r2SCAN+SOC predicts that Hf1 Sn2 [#180] has a unit cell volume of 200.3 Å³ and a number of formula units Z of 3. LDA predicts that Ag2 Ge1 Li1 [#225] has a cell volume of 241.2 Å³ and a number of formula units Z of 4. r²SCAN gives Ag2 F2 Hg1 S1 [#63] a cell volume V (24 atoms) of 457.0 Å³. r²SCAN gives C2 Cs1 N7 O6 [#2] a unit-cell volume (32 atoms) of 473.0 Å³. LDA gives Al2 O1 Y4 [#139] a volume of the conventional unit cell (14 atoms) of 316.3 Å³. PBEsol gives Ba1 O4 Tl2 [#63] a unit cell volume of 435.2 Å³ and a number of atoms in the cell of 28. PET-OMat-S (machine-learned potential) predicts that O4 Si1 Sn1 [#65] has a volume of the unit cell of 122.6 Å³ and a number of formula units Z of 2. r²SCAN predicts that Pd1 Pt3 Rh3 [#148] has a volume of the conventional unit cell (hexagonal axes, Z = 6) of 617.0 Å³. HSEsol predicts that Ti2Zr2BiSb [Cmcm] has a volume of the unit cell (24 atoms) of 498.0 Å³. r2SCAN+rVV10 gives BSe [R-3m] a unit cell volume (hexagonal axes, 12 atoms) of 195.1 Å³. r²SCAN predicts that Bi1 Nb1 O4 [#65] has a conventional cell volume (Z = 2) of 169.7 Å³. SevenNet-l3i5 (machine-learned potential) predicts that Ba1 Se6 Sr1 Ti2 [#123] has a cell volume V (10 atoms) of 259.5 Å³ and a volume per atom of 25.95 Å³. PET-OMat-S (machine-learned potential) predicts that Ag1 Rh3 [#221] has a unit cell volume of 59.49 Å³, a number of formula units Z of 1 and a volume per atom of 14.87 Å³. PBE gives C1 Ge2 Si5 [#82] a cell volume V of 287.2 Å³ and a number of formula units Z of 2. PBE gives Si2 Ti1 Zr1 [#11] a cell volume V of 131.4 Å³ and a number of formula units Z of 2. rVV10 predicts that fcc Ar [#225] has a cell volume V (4 atoms) of 138.1 Å³ and a volume per atom of 34.53 Å³. r²SCAN gives Fe2GeS4 [P-42m] a unit-cell volume of 143.2 Å³, a number of atoms in the cell of 7 and a volume per atom of 20.46 Å³. PBEsol predicts that Cr3BeSiB4 [Imm2] has a unit cell volume (18 atoms) of 148.0 Å³. r2SCAN+rVV10 gives BaSb3 [C2/m] a unit-cell volume of 556.8 Å³, a number of atoms in the cell of 16 and a volume per atom of 34.80 Å³. HSE06 predicts that Ge4 Nb1 Ti1 [#22] has a volume of the unit cell of 379.8 Å³ and a number of formula units Z of 4. PBE+rVV10L gives Ta2 W3 [#166] a unit cell volume (hexagonal axes) of 251.3 Å³ and a number of atoms in the cell of 15. r2SCAN+D3(BJ) predicts that Cd1 Hg1 S1 Te1 [#156] has a volume of the unit cell of 119.2 Å³ and a number of atoms in the cell of 4. PBEsol predicts that Pd1 Rh1 Y2 [#225] has a volume of the conventional unit cell (16 atoms) of 321.0 Å³ and a volume per atom of 20.06 Å³. r2SCAN+D4 predicts that L12 PdAu3 has a cell volume V (Z = 1) of 66.52 Å³ and a volume per atom of 16.63 Å³. r²SCAN gives Nb1 O3 Y1 [#2] a unit cell volume (Z = 2) of 129.1 Å³. r2SCAN+rVV10 gives LaSc3Co4Ge2Si2 [I4mm] a unit-cell volume of 401.9 Å³ and a number of atoms in the cell of 24. r2SCANh gives BaSb2O4 [C2] a conventional cell volume of 284.8 Å³, a number of formula units Z of 2 and a volume per atom of 20.34 Å³. PET-MAD-S 1.6 (machine-learned potential) predicts that F3 K1 Pt1 [#221] has a conventional cell volume (Z = 1) of 80.50 Å³. WC gives Fe2Co2PdNi3 [Pmm2] a conventional cell volume (Z = 1) of 90.12 Å³ and a volume per atom of 11.26 Å³. optPBE-vdW gives Co1 In2 Ni2 [#156] a volume of the unit cell (5 atoms) of 81.01 Å³. HSE06 gives Mg1 Ni1 O3 [#148] a unit cell volume (hexagonal axes, Z = 6) of 276.8 Å³. MACE-MPA-0 (machine-learned potential) gives Ti2CoIr3 [R-3m] a volume of the conventional unit cell (hexagonal axes) of 268.6 Å³ and a number of atoms in the cell of 18.